PBEsol predicts that orthorhombic TaNb2VO8 (C222) has a formation energy of -2.6 eV atom⁻¹.
HSE06 gives monoclinic AgAsSe2 (P2_1/c) a computed lowest direct bandgap of 1.93 eV. As measured, AgAsSe2 (rocksalt (B1), Fm-3m) has a band gap of 0.9 eV.
r²SCAN+rVV10 predicts that Cd2NbS2 (R3m) has a density of 6.31 g/cm^3, a formation energy ΔEcp relative to the most competing phases of 49 meV per atom, an atomization energy per atom of 3.91 eV atom⁻¹ and a density of states at the Fermi level of 0.35 per eV per atom.
r2SCAN predicts that cubic LiMgAgZn (F-43m) has a formation energy of -0.1 eV atom⁻¹.
r2SCAN predicts that tetragonal ThIrP (I4_1md) has a density of 12.57 g/cm^3, an atomization energy per atom of 6.89 eV atom⁻¹ and a density of states at the Fermi level of 0.53 per eV per atom.
HSE06 multiphonon and radiative capture coefficients in Shockley-Read-Hall statistics gives the Ca–P defect in a layer of Ga19In17N36 of thickness 8 nm a log10 of the nonradiative SRH lifetime of -8.58 s.
PBEsol predicts that YAlN2 (P3m1) (+3% biaxial strain in the (0001) plane) has a strain perpendicular to the (0001) plane of -3.650 %.
r2SCAN gives Li4AmZrN4 (P-3m1) a magnetic moment of 0.5 Bohr magnetons per atom.
r2SCAN predicts that monoclinic PbLa2CuO6 (P2_1/c) has a computed lowest direct bandgap of 0.56 eV.
HSE06 gives trigonal Li2BaW2O8 (P321) a computed lowest direct bandgap of 6.79 eV.
HSE06 gives rhombohedral Ni(SH)2 (R-3) a computed VBM–CBM gap of 2.2 eV.
r²SCAN+D4 predicts that monoclinic SbSCl (P2_1/m) has a magnetic moment of 0.0 Bohr magnetons per atom.